With DFT-r2SCAN, we obtain for GdCuSnSe3 (Cmcm) an average QTAIM atomic volume of Gd of 17.1 Å^3, an average QTAIM atomic volume of Cu of 14.2 Å^3, an average QTAIM atomic volume of Sn of 23.8 Å^3 and an average QTAIM atomic volume of Se of 29.9 Å^3.

Calculations on Hg₂AgKCl₆ (#15) with r²SCAN+rVV10 yield an average QTAIM atomic volume of K of 20.6 Å^3, an average QTAIM atomic volume of Ag of 19.4 Å^3, an average QTAIM atomic volume of Hg of 22.8 Å^3 and an average QTAIM atomic volume of Cl of 29.7 Å^3.

With DFT-r2SCAN, we obtain for Ni₂Fe₃ (#71) an average QTAIM atomic volume of Fe of 11.1 Å^3 and an average QTAIM atomic volume of Ni of 11.9 Å^3.

Calculations on Ni₂Mg₂Ge (#71) with DFT-r2SCAN yield an average QTAIM atomic volume of Mg of 6.2 Å^3, an average QTAIM atomic volume of Ni of 20.7 Å^3 and an average QTAIM atomic volume of Ge of 21.9 Å^3.

With DFT-r2SCAN, we obtain for WCaB₃ (#11) an average QTAIM atomic volume of Ca of 12.4 Å^3, an average QTAIM atomic volume of W of 15.6 Å^3 and an average QTAIM atomic volume of B of 9.8 Å^3.

With r²SCAN+rVV10, we obtain for C₉H₁₁FN₂O₃ (#2) an average QTAIM atomic volume of C of 7.4 Å^3, an average QTAIM atomic volume of H of 5.9 Å^3, an average QTAIM atomic volume of O of 16.6 Å^3, an average QTAIM atomic volume of N of 12.4 Å^3 and an average QTAIM atomic volume of F of 16.3 Å^3.

With DFT-r2SCAN, we obtain for Sc3Pd12Sn (P4/mmm) an average QTAIM atomic volume of Sc of 9.9 Å^3, an average QTAIM atomic volume of Pd of 17.3 Å^3 and an average QTAIM atomic volume of Sn of 15.4 Å^3.

With DFT-r2SCAN, we obtain for ReCe₃N₆ (#36) an average QTAIM atomic volume of Ce of 17.3 Å^3, an average QTAIM atomic volume of Re of 13.0 Å^3 and an average QTAIM atomic volume of N of 14.8 Å^3.

With DFT-r2SCAN, we obtain for Rh₆MnV (#123) an average QTAIM atomic volume of V of 8.9 Å^3, an average QTAIM atomic volume of Mn of 10.0 Å^3 and an average QTAIM atomic volume of Rh of 15.0 Å^3.

Calculations on PdLa₃Ge₂ (#62) with DFT-r2SCAN yield an average QTAIM atomic volume of La of 25.7 Å^3, an average QTAIM atomic volume of Pd of 23.6 Å^3 and an average QTAIM atomic volume of Ge of 32.0 Å^3.

With DFT-r2SCAN, we obtain for Ta8Nb2Al (P-1) an average QTAIM atomic volume of Ta of 18.3 Å^3, an average QTAIM atomic volume of Nb of 17.0 Å^3 and an average QTAIM atomic volume of Al of 15.5 Å^3.

With DFT-r2SCAN, we obtain for WMg₃O₆ (#14) an average QTAIM atomic volume of Mg of 4.8 Å^3, an average QTAIM atomic volume of W of 8.4 Å^3 and an average QTAIM atomic volume of O of 13.2 Å^3.

Calculations on C15H9ClO2 (P-1) with r²SCAN+rVV10 yield an average QTAIM atomic volume of C of 10.2 Å^3, an average QTAIM atomic volume of H of 6.6 Å^3, an average QTAIM atomic volume of O of 15.1 Å^3 and an average QTAIM atomic volume of Cl of 31.3 Å^3.

Calculations on PaYCs₂S₄ (#10) with r²SCAN+rVV10 yield an average QTAIM atomic volume of Cs of 35.1 Å^3, an average QTAIM atomic volume of Y of 15.0 Å^3, an average QTAIM atomic volume of Pa of 21.8 Å^3 and an average QTAIM atomic volume of S of 31.2 Å^3.

Calculations on Al₂La₈Ge (#12) with DFT-r2SCAN yield an average QTAIM atomic volume of La of 29.9 Å^3, an average QTAIM atomic volume of Al of 35.7 Å^3 and an average QTAIM atomic volume of Ge of 33.0 Å^3.

With DFT-r2SCAN, we obtain for SnPd₂Y₂ (#127) an average QTAIM atomic volume of Y of 15.4 Å^3, an average QTAIM atomic volume of Pd of 24.6 Å^3 and an average QTAIM atomic volume of Sn of 29.7 Å^3.

Calculations on ZrCu2P2 (P-3m1) with DFT-r2SCAN yield an average QTAIM atomic volume of Zr of 13.3 Å^3, an average QTAIM atomic volume of Cu of 12.2 Å^3 and an average QTAIM atomic volume of P of 19.6 Å^3.

With DFT-r2SCAN, we obtain for Ti5MoAl2 (I4/mmm) an average QTAIM atomic volume of Ti of 12.8 Å^3, an average QTAIM atomic volume of Mo of 26.1 Å^3 and an average QTAIM atomic volume of Al of 20.6 Å^3.

Calculations on Ru₂Pr₃Ge₂ (#57) with DFT-r2SCAN yield an average QTAIM atomic volume of Pr of 21.8 Å^3, an average QTAIM atomic volume of Ru of 22.8 Å^3 and an average QTAIM atomic volume of Ge of 23.7 Å^3.

With DFT-r2SCAN, we obtain for ordered Rb₀.₁₂₅Li₀.₈₇₅Ge (#186) an average QTAIM atomic volume of Rb of 30.9 Å^3, an average QTAIM atomic volume of Li of 4.1 Å^3 and an average QTAIM atomic volume of Ge of 34.5 Å^3.

Calculations on K2ZnSi2O6 (C2221) with DFT-r2SCAN yield an average QTAIM atomic volume of K of 19.7 Å^3, an average QTAIM atomic volume of Zn of 10.9 Å^3, an average QTAIM atomic volume of Si of 2.8 Å^3 and an average QTAIM atomic volume of O of 16.8 Å^3.

With DFT-r2SCAN, we obtain for SnGa₂Au₄ (#166) an average QTAIM atomic volume of Au of 23.4 Å^3, an average QTAIM atomic volume of Ga of 15.2 Å^3 and an average QTAIM atomic volume of Sn of 19.1 Å^3.

With r²SCAN+rVV10, we obtain for HfBiSe (#12) an average QTAIM atomic volume of Bi of 33.3 Å^3, an average QTAIM atomic volume of Hf of 15.2 Å^3 and an average QTAIM atomic volume of Se of 29.1 Å^3.

With DFT-r2SCAN, we obtain for Nb₂Zr₄Ge₃C₃ (#15) an average QTAIM atomic volume of Zr of 13.4 Å^3, an average QTAIM atomic volume of Nb of 13.6 Å^3, an average QTAIM atomic volume of Ge of 22.6 Å^3 and an average QTAIM atomic volume of C of 13.3 Å^3.